compound	symmetry	case	theory	remark	result
Ag5Zn2Ga5	C2/m, No. 12	-	r2SCAN	-	interband contribution to ε2 at 3 eV 9.4; interband contribution to ε2 at 5 eV 3.2
EuCuCmTe3	Cmcm, No. 63	151Eu nuclear gamma resonance (NGR) spectrum	r²SCAN+rVV10	-	Eu isomer shift δ (vs. EuF3) -13.0 mm/s; quadrupole coupling eQV_zz at the Eu site -7.77 mm/s; zz component of the Eu electric-field-gradient tensor in its principal axis system -6.18 ×10²¹ V/m²; electric field gradient asymmetry η at the europium nucleus 0.26
amorphous Fe0.75B0.18Co0.07	-	-	r2SCAN	a learned potential made the glass	ρ 7.45 g cm⁻³
AgSb2Te4	R-3m	sheet, 2 layers	optB88-vdW	-	cleaving energy 0.4 J m-2
Nb2Se3 (10-1) (P2_1/m)/BaTiO3 (110) (P4mm) interface	-	-	r²SCAN+rVV10	this method failed a lab check: work of separation	interface separation energy 0.69 J m-2
Cs2CaH2F2	I4/mmm	at 1 GPa	PBEsol	-	lowest Γ-point phonon frequency excluding acoustic modes (imaginary reported as negative) 53.12 cm-1; mean clamped-ion dielectric constant 2.956; static refractive index n(0) averaged over directions 1.719; Δn (ne − no) -0.015
Ga2Al3P2As3	R3m	-	LDA	-	volume 21 Å^3/atom
Cu2SnS3 (dicopper tin trisulfide)	Cc, No. 9	-	r2SCAN	-	real part of the dielectric function at 633 nm 6.2; imaginary part of the relative permittivity at 633 nm 6.1